{"formula": "monoclinic K₃Ba₂CeO₆", "sg": "#12", "xc": "r²SCAN", "Ba 5d partial density of states at the Fermi level per eV per Ba atom": 0.074, "Ce 5d partial density of states at the Fermi level per eV per Ce atom": 0.028, "Ce 4f partial density of states at the Fermi level per eV per Ce atom": 0.45, "O 2p partial density of states at the Fermi level per eV per O atom": 1.55}
{"formula": "hexagonal MgPd₆Te₂", "sg": "#189", "xc": "r²SCAN", "Pd 4d partial density of states at the Fermi level per eV per Pd atom": 0.30, "Te 5s partial density of states at the Fermi level per eV per Te atom": 0.097, "Te 5p partial density of states at the Fermi level per eV per Te atom": 0.53}
{"formula": "monoclinic PdZn₂", "sg": "#15", "xc": "r²SCAN", "Pd 4d partial density of states at the Fermi level per eV per Pd atom": 0.15, "Zn 3d partial density of states at the Fermi level per eV per Zn atom": 0.005}
{"formula": "tetragonal CaPtAgGa₂", "sg": "#129", "xc": "r²SCAN", "Ca 3d partial density of states at the Fermi level per eV per Ca atom": 0.45, "Pt 5d partial density of states at the Fermi level per eV per Pt atom": 0.28, "Ag 4d partial density of states at the Fermi level per eV per Ag atom": 0.074, "Ga 4s partial density of states at the Fermi level per eV per Ga atom": 0.054, "Ga 4p partial density of states at the Fermi level per eV per Ga atom": 0.62}